DFT results

Crystal & Symmetry & Functional & Remark & Result \\
\hline
Ba4IrO6 & R-3c & r2SCAN+rVV10 & - & magnetic moment per formula unit 0.00 μB \\
MnFeGa2 & I4/mmm & r2SCAN+rVV10 & - & net magnetisation 0.00 μB per formula unit \\
Mg3Ir8Tl4Sn3 & P4/mmm & DFT (r2SCAN) & - & total magnetic moment 0.00 μB/formula unit \\
MgTa2O5 & Cmcm & DFT (r2SCAN) & - & total spin moment per formula unit 0.00 μB \\
Co4AgNi & P-6m2 & r2SCAN+rVV10 & another spin order may be lower & total spin moment 7.83 μB per formula unit \\
wurtz-stannite Li2CdSiS4 & - & DFT (r2SCAN) & - & net moment per formula unit 0.00 μB \\
AsPO4 & Pnma & HSE06+D3 & - & total magnetic moment per formula unit 0.00 μB \\
Ag7ZrF15 & Cm & DFT (r2SCAN) & - & total magnetization per formula unit 0.00 μ_B \\
AlTiS3 & R32 & r2SCAN+rVV10 & - & net magnetic moment 1.0 μB per formula unit \\
HfNbV2O8 & Pmmm & DFT-LDA & another spin order may be lower & magnetic moment per formula unit 2.85 μB \\
CsCuCl3 & P63/mmc & DFT (r2SCAN) & - & magnetic moment 1.0 μB/formula unit \\
PbPtF6 & R-3 & DFT (r2SCAN) & - & net magnetic moment 0.00 μB per formula unit \\
KCu4Se3 & P4/mmm & DFT (r2SCAN) & - & total magnetization per formula unit 0.00 μ_B \\
Hf9W4Co & P63/mmc & DFT (r2SCAN) & - & total magnetization per formula unit 0.00 μ_B \\
MnO2 & I4/m & r2SCAN+U & - & net moment 0.00 μB/formula unit \\
PbSbO2Cl & I4mm & HSE06+D3 & - & total magnetization per formula unit 0.00 μ_B \\